| formula | symmetry | functional | shortest In–Ge bond length [angstrom] | shortest Au–In bond length [angstrom] | shortest Ba–Au bond length [angstrom] |
|---|---|---|---|---|---|
| hexagonal Ba₃AuIn₃Ge₂ | P6̄2m | r²SCAN | 3.07 | 3.09 | 3.30 |